{"compound": "rhombohedral In8Sb(AsF6)7F6", "space_group": "R-3, #148", "method": "r2SCAN meta-GGA", "net moment [μB/formula unit]": 0.00}
{"compound": "NaSi2N3", "space_group": "Cmc21", "method": "HSE06+D3", "total magnetic moment [μB per formula unit]": 0.00}